Calculated properties

| formula | space group | theory | result |
|---|---|---|---|
| Ac₅Sn₂O₁₂ | C2/m | DFT-r2SCAN | nearest-neighbour bond length d(Sn–O) 2.05 Å; nearest-neighbour bond length d(Ac–O) 2.50 Å |
| EuRu2P2 | I4/mmm | DFT-r2SCAN | nearest-neighbour bond length d(Ru–P) 2.31 Å; nearest-neighbour bond length d(Eu–P) 3.24 Å |
| NaRa₄Bi₃O₁₂ | Im3̄m | DFT-r2SCAN | nearest-neighbour bond length d(Bi–O) 2.01 Å; nearest-neighbour bond length d(Na–O) 2.33 Å; nearest-neighbour bond length d(Ra–O) 3.06 Å |
| Cs₂Pb₃ | C2/c | DFT-r2SCAN | shortest Pb–Pb bond length 3.06 Å; nearest-neighbour bond length d(Cs–Pb) 3.87 Å |
| Ca₅Pd₆Ag | Immm | DFT-r2SCAN | nearest-neighbour bond length d(Ca–Pd) 2.86 Å; nearest-neighbour bond length d(Pd–Ag) 2.91 Å |
| KHgSbSe₃ | P2₁/m | r2SCAN+rVV10 | nearest-neighbour bond length d(Sb–Se) 2.59 Å; nearest-neighbour bond length d(Hg–Se) 2.67 Å; nearest-neighbour bond length d(K–Se) 3.32 Å |
| CuIn₅Te₈ | C2 | r2SCAN+rVV10 | nearest-neighbour bond length d(Cu–Te) 2.58 Å; nearest-neighbour bond length d(In–Te) 2.78 Å |
| Cs2K2Cd3O5 | P-1 | DFT-r2SCAN | nearest-neighbour bond length d(Cd–O) 2.15 Å; nearest-neighbour bond length d(K–O) 2.64 Å; nearest-neighbour bond length d(Cs–O) 2.84 Å |
| V₂Pd₃Pt₄ | C2/m | DFT-r2SCAN | nearest-neighbour bond length d(Pd–Pt) 2.70 Å; nearest-neighbour bond length d(V–Pd) 2.71 Å; shortest Pt–Pt bond length 2.72 Å |
| Ba₆P₂I₃Br | C2/m | r2SCAN+rVV10 | nearest-neighbour bond length d(Ba–P) 3.16 Å; nearest-neighbour bond length d(Ba–Br) 3.33 Å; nearest-neighbour bond length d(Ba–I) 3.48 Å |
| Sr₂CrO₄ | Pnma | r2SCAN+U | nearest-neighbour bond length d(Cr–O) 1.74 Å; nearest-neighbour bond length d(Sr–O) 2.37 Å |
| NbV₂Ga₂ | C2/m | DFT-r2SCAN | nearest-neighbour bond length d(V–Ga) 2.64 Å; shortest V–V bond length 2.64 Å; nearest-neighbour bond length d(Nb–V) 2.65 Å |
| Co₂RhSi₂ | P4/mbm | DFT-r2SCAN | nearest-neighbour bond length d(Co–Si) 2.32 Å; nearest-neighbour bond length d(Rh–Si) 2.49 Å |
| Mn2Pd5Al | Pbam | DFT-r2SCAN | nearest-neighbour bond length d(Pd–Al) 2.55 Å; nearest-neighbour bond length d(Mn–Pd) 2.66 Å |
| FeRuRh₃ | P2₁/m | DFT-r2SCAN | shortest Ru–Ru bond length 2.61 Å; nearest-neighbour bond length d(Fe–Ru) 2.62 Å; nearest-neighbour bond length d(Fe–Rh) 2.64 Å; shortest Rh–Rh bond length 2.64 Å; nearest-neighbour bond length d(Ru–Rh) 2.64 Å |
| MgTaNbO6 | P-31c | DFT-r2SCAN | nearest-neighbour bond length d(Nb–O) 1.99 Å; nearest-neighbour bond length d(Ta–O) 1.99 Å; nearest-neighbour bond length d(Mg–O) 2.18 Å |
| NaBa2AcSe4 | P2/m | r2SCAN+rVV10 | nearest-neighbour bond length d(Ac–Se) 3.09 Å; nearest-neighbour bond length d(Na–Se) 3.12 Å; nearest-neighbour bond length d(Ba–Se) 3.25 Å |
| Ga₂AlSb₃ | I4̄m2 | r2SCAN+rVV10 | nearest-neighbour bond length d(Ga–Sb) 2.65 Å; nearest-neighbour bond length d(Al–Sb) 2.66 Å |
| Rh6Zn5B | Immm | DFT-r2SCAN | nearest-neighbour bond length d(Rh–B) 2.35 Å; nearest-neighbour bond length d(Rh–Zn) 2.48 Å |
| MnSnVCl₆ | P3̄1c | r2SCAN+U+rVV10 | nearest-neighbour bond length d(V–Cl) 2.49 Å; nearest-neighbour bond length d(Mn–Cl) 2.53 Å; nearest-neighbour bond length d(Sn–Cl) 2.84 Å |
| BaGa2TeO6 | C2/c | DFT-r2SCAN | nearest-neighbour bond length d(Ga–O) 1.81 Å; nearest-neighbour bond length d(Te–O) 1.90 Å; nearest-neighbour bond length d(Ba–O) 2.63 Å |
| CuAgZnGa | P4mm | DFT-r2SCAN | nearest-neighbour bond length d(Cu–Ga) 2.57 Å; nearest-neighbour bond length d(Cu–Zn) 2.57 Å; shortest Ag–Ag bond length 2.81 Å |
| ordered Zr₂Ga₀.₅Al₀.₅ | P4/mcc | DFT-r2SCAN | shortest Al–Al bond length 2.72 Å; shortest Ga–Ga bond length 2.72 Å; nearest-neighbour bond length d(Zr–Ga) 2.88 Å |
| NaAgHfTe3 | P21/m | r2SCAN+rVV10 | nearest-neighbour bond length d(Ag–Te) 2.74 Å; nearest-neighbour bond length d(Hf–Te) 2.83 Å; nearest-neighbour bond length d(Na–Te) 3.26 Å |
| Sr₂MgNi₂ | Immm | DFT-r2SCAN | shortest Ni–Ni bond length 2.38 Å; nearest-neighbour bond length d(Mg–Ni) 2.77 Å; nearest-neighbour bond length d(Sr–Ni) 3.11 Å |
| SrCaIrZn | R3m | r2SCAN+rVV10 | nearest-neighbour bond length d(Ir–Zn) 2.48 Å; nearest-neighbour bond length d(Ca–Zn) 3.03 Å; nearest-neighbour bond length d(Sr–Ir) 3.19 Å |
| K₂CuNbS₄ | Fddd | r2SCAN+rVV10 | nearest-neighbour bond length d(Nb–S) 2.29 Å; nearest-neighbour bond length d(Cu–S) 2.30 Å; nearest-neighbour bond length d(K–S) 3.37 Å |
| BaRhAs₂ | Cmcm | DFT-r2SCAN | nearest-neighbour bond length d(Rh–As) 2.47 Å; nearest-neighbour bond length d(Ba–As) 3.40 Å |
| KGd(BH₄)₄ | P2₁/c | DFT-r2SCAN | nearest-neighbour bond length d(B–H) 1.20 Å; nearest-neighbour bond length d(Gd–H) 2.28 Å; nearest-neighbour bond length d(K–H) 2.66 Å |
| Li₄UF₈ | Pnma | r2SCAN+U | nearest-neighbour bond length d(Li–F) 1.92 Å; nearest-neighbour bond length d(U–F) 2.19 Å |
| Li₂ZnGe | P6₃/mmc | DFT-r2SCAN | nearest-neighbour bond length d(Zn–Ge) 2.46 Å; shortest Li–Li bond length 2.75 Å |
| Mg₇Al | Fm3̄m | DFT-r2SCAN | nearest-neighbour bond length d(Mg–Al) 3.13 Å; shortest Mg–Mg bond length 3.13 Å |